First-principles data

Compound  Space group  Case  Theory  Remark  Result
C10H10N8Ni  No. 2  (110) facet, H-terminated, with half a plane of C6H4N6, C, HN, C, H, Ni, H, N, CHN, H, CH, C3HN2, C3HN2, CH, H, CHN, N, H, Ni, H, C, HN, C, H, C6H4N6, H, C and N beneath  r²SCAN+rVV10  -  E − E_VBM of occupied surface states 0.35 eV; bulk CBM minus lowest unoccupied surface-state energy 0.26 eV; mean of the two principal surface stresses (tension positive) 0.1 N/m
CrCoRu2  P4/mmm  -  r2SCAN  -  number of electrons in occupied 3d states per Cr atom 5.0; occupied Cr 3d band center relative to the Fermi level -2.35 eV; number of electrons in occupied 3d states per Co atom 7.7; occupied Co 3d band center relative to the Fermi level -2.61 eV; number of electrons in occupied 4d states per Ru atom 7.3; occupied Ru 4d band center relative to the Fermi level -3.09 eV
ScCd3  No. 194  -  r2SCAN  metallic, and in good metals electrons carry most of the heat  Wiedemann–Franz estimate of κ_e at room temperature 39 W/(m·K); Pugh ratio (K/G) 2.45; longitudinal speed of sound 3.78 km s⁻¹; sound velocity v_T (shear mode) 1.94 km s⁻¹; mean sound speed 2.18 km s⁻¹; θ_D 235 K; minimum lattice thermal conductivity κ_min 0.56 W/(m·K)
Cu4InB6Se6  No. 148  temperature: 300  r2SCAN  -  4ph scattering rate Γ_4ph normalised by the total rate for heat-carrying modes at room temperature (BTE with r2SCAN force constants) 9.8 %; κ-weighted median phonon MFP (r2SCAN, BTE, 300 K) 25.6 nm
PdRuO4  No. 14  -  r²SCAN shifted to the HSE06 gap  -  refractive index in the long-wavelength limit 4.42; high-frequency dielectric constant ε_∞ 19.6; refractive index at a wavelength of 589 nm 3.41; Δn (long-wavelength limit) 0.307; birefringence at 589 nm 0.270; lowest photon energy with direct absorption coefficient α_dir ≥ 1 μm⁻¹ 0.78 eV
Rb2Pt3USe6  No. 69  -  HSE06  -  computed direct gap E_g^dir 1.84 eV
ScSbSe3  -  nanosheet, both in-plane lattice constants changed by +0.8%  PET-OMAD-S (machine-learned potential)  -  wavenumber of the lowest-lying optical phonon at the Brillouin zone centre (negative if imaginary) 54.12 cm^-1
TiPtSi2  Pmmm  -  PBEsol  -  wavenumber of the lowest-lying optical phonon at the Brillouin zone centre (negative if imaginary) 56.89 cm^-1
YMnFe  No. 74  -  r2SCAN  -  Fe-site V_zz -2.43 ×10²¹ V/m²; EFG asymmetry parameter η at the Fe site 0.10
Ge3SeS2  P21/m  N on S's site, site 2e at 0.95 0.25 0.61, in the growth that favours it most  r²SCAN+rVV10 with HSE06 band edges  -  charge-state 0 formation energy (E_F at the VB maximum) 1.50 eV; charge-state -1 formation energy (E_F at the VB maximum) 1.52 eV
RuO2(110) (P4_2/mnm)/SnF3(100) (Fm-3m) interface  -  -  r²SCAN+rVV10  -  d_min (film–substrate) 2.06 Å; interfacial dipole -1.03 eV
Nb3CAs  No. 63  -  r2SCAN  -  formation energy from the elements -0.70 eV per atom
Pd8Al2Te  No. 12  -  r2SCAN  -  small-sphere absorption in water over the 400–700 nm range 19 μm²/μm³; small-sphere absorption in water over the 700–1350 nm range 6.0 μm²/μm³
MnFe3  No. 123  (110) facet, 7.8-Å-thick slab  GAM  -  magnetic moment 2.85 μ_B/atom
ScCoRu2C  P4/mmm  -  r2SCAN  -  unscreened free-electron (Drude) plasma energy 3.11 eV; lowest bare plasma energy over all polarisations 2.95 eV; lowest volume plasmon energy E_p 14.02 eV; solar absorptance α_s (opaque) 48 %; VLT (10 nm film) 19 %; bandwidth of hyperbolic dispersion 0.00 eV
LaYbS3  Pnma  -  r2SCAN  -  mean La Bader volume 21.4 Å³; mean Yb Bader volume 14.0 Å³; mean S Bader volume 29.2 Å³